Simulation summary

## BaAlF$_{6}$ in R$\bar{3}$m
DFT (r2SCAN) results
formation energy per atom: -3.48 eV atom⁻¹

## mercury hydroxyfluoride (Hg(OH)F) in P2$_{1}$2$_{1}$2$_{1}$
r2SCAN shifted to the HSE06 gap results
a-axis refractive index at 589 nm: 1.83
refractive index n along [010] at λ = 589 nm: 1.81
index of refraction for c-polarized light (589 nm): 1.93

## ZnAl2SiO6 in C2/c
DFT (r2SCAN) results
cell volume per atom: 14.5 Å^3/atom

## lead uranate (PbUO$_{4}$) in C2/c
DFT (r2SCAN) results
formation energy per atom: -2.67 eV atom⁻¹

## Zr$_{2}$CoGa$_{3}$, (10$\bar{1}$0) thin film, approximately 9 Å thick, indexed in the ordered unit cell, with Sn on the outermost Ga sites
BEEF-vdW results
average DOS within approximately ±0.2 eV of the Fermi level: 0.953 states/eV per atom

## CaAgPO$_{4}$ in Cmcm, (112) slab, O-terminated, with O beneath, from the bulk band edges
hybrid DFT (HSE06) results
CBM depth below vacuum: 2.80 eV

## I4/mcm CoSn2(110) on Pnma Ca2Si(001)
r2SCAN+rVV10 with HSE06 band edges results
remark: this method failed a lab check: a barrier's change between two metals on one substrate
n-type Schottky barrier height: 0.40 eV
p-type Schottky barrier height: 0.28 eV

## Sr$_{5}$Sn$_{3}$ in I4/mcm
DFT (r2SCAN) results
one-dimensional r.m.s. amplitude of vibration of strontium atoms at 0 K: 0.049 Å
one-dimensional r.m.s. amplitude of vibration of tin atoms at 0 K: 0.043 Å